compound; space group; method; absorption of a small sphere in water (400 to 700 nm) [μm²/μm³]; absorption of a small sphere in water (700 to 1350 nm) [μm²/μm³]
Ir8MgSr3; R3m; r2SCAN; 12; 2.6
GaV4MgC2; P-6m2; r2SCAN; 13; 5.8
InAgLa; P-6m2; r2SCAN; 22; 5.5
Al4Mg8Ca; I4/mmm; r2SCAN; 8.2; 2.1
tetragonal SrCrO3; P4/mmm; r²SCAN+U; 6.9; 9.9
white tin (tin); -; r2SCAN; 5.5; 1.8
ZnNi4Fe3; Pmmm; r2SCAN; 14; 4.7
RuNiVGe; I-4m2; r2SCAN; 8.3; 3.4
GaPtPdHf; F-43m; r2SCAN; 20; 5.7
AuSc4C2Sb; P-6m2; r2SCAN; 15; 7.6
AlPtRh6; C2/m; r2SCAN; 8.7; 1.8
Al2Hf3; P42/mnm; r2SCAN; 18; 5.8
USbSe; P4/nmm; r²SCAN+rVV10; 18; 5.7
RhNiSc2; P4/mmm; r2SCAN; 21; 6.6
In5RhTb; P4/mmm; r2SCAN; 14; 5.0
Ti3Ni; Pm-3n; r2SCAN; 16; 3.4
SrNi6In6; Immm; r2SCAN; 19; 4.7
Ag5MgCa2; I4/mmm; r2SCAN; 26; 4.0
PtMg11Y; C2/m; r2SCAN; 14; 3.6
Ca4IrGa3; Pmm2; r2SCAN; 25; 7.5
YZrTe3; C2/m; r²SCAN+rVV10; 14; 8.1
Ca8RhAg2; C2/m; r2SCAN; 48; 7.3
AlPtLa; Pnma; r2SCAN; 19; 4.8
La5As4Te; C2/m; r²SCAN+rVV10; 9.5; 2.1
Bi3AuNi; P21/m; r²SCAN+rVV10; 12; 3.7
La6Si2PBr3; C2/m; r²SCAN+rVV10; 14; 17
InRhNiSc; F-43m; r2SCAN; 17; 7.3
Zr2HfMg; P4/mmm; r2SCAN; 15; 4.0
Pt3RhSi4; Pm; r2SCAN; 8.7; 6.6
Ga3ZnCu4La2; P-4m2; r2SCAN; 25; 5.0
Co3SrGe2; P63/mmc; r2SCAN; 21; 5.8
RhSrGeN; P4/nmm; r2SCAN; 20; 8.3